[r2SCAN] Sc₆As₃Te₂Se (space group C2/m): unit cell volume = 531.8 Å³, number of atoms in the cell = 24, volume per atom = 22.16 Å³
[rVV10] VIn₃O₄Cl₄ (space group Fmm2): unit cell volume = 917.3 Å³, number of formula units Z = 4, volume per atom = 19.11 Å³
[r2SCAN+U] PbNi₂V₂O₈ (lead nickel vanadate) (space group I4₁cd): unit cell volume = 1263 Å³, number of formula units Z = 8
[r2SCAN] SrCa₂WN₄ (space group Pbca): unit cell volume (Z = 8) = 1067 Å³